Simulation summary

DFT (r2SCAN) predicts that RhCuAl₂ (Cmme, orthorhombic) has an EFG Vzz (Rh) of -0.87 ×10²¹ V/m², a quadrupole asymmetry parameter for rhodium of 0.14, an EFG Vzz (Cu) of 2.09 ×10²¹ V/m², a quadrupole asymmetry parameter for copper of 0.86, a Cu quadrupolar coupling constant CQ (absolute value) of 11.1 MHz and a highest nuclear quadrupole resonance frequency of copper of 6.20 MHz. r2SCAN+rVV10 predicts that C₆H₇NS (Pc, monoclinic) has an EFG Vzz (N) of 2.75 ×10²¹ V/m², a quadrupole asymmetry parameter for nitrogen of 0.19, a N quadrupolar coupling constant CQ (absolute value) of 1.36 MHz, a highest nuclear quadrupole resonance frequency of nitrogen of 1.08 MHz, an EFG Vzz (S) of 19.9 ×10²¹ V/m² and a quadrupole asymmetry parameter for sulfur of 0.21. DFT (r2SCAN) gives FeNi₂CuN (P4/mmm, tetragonal) an EFG Vzz (Fe) of -1.76 ×10²¹ V/m², a quadrupole asymmetry parameter for iron of 0.00, an EFG Vzz (Ni) of -4.13 ×10²¹ V/m², a quadrupole asymmetry parameter for nickel of 0.56, a Ni quadrupolar coupling constant CQ (absolute value) of 16.2 MHz and a highest nuclear quadrupole resonance frequency of nickel of 8.50 MHz. r2SCAN+U gives alpha-KMo₂O₂(PO₄)(P₂O₇) an EFG Vzz (K) of -3.23 ×10²¹ V/m², a quadrupole asymmetry parameter for potassium of 0.16, a K quadrupolar coupling constant CQ (absolute value) of 4.71 MHz, a highest nuclear quadrupole resonance frequency of potassium of 2.37 MHz, an EFG Vzz (Mo) of 8.67 ×10²¹ V/m² and a quadrupole asymmetry parameter for molybdenum of 0.14.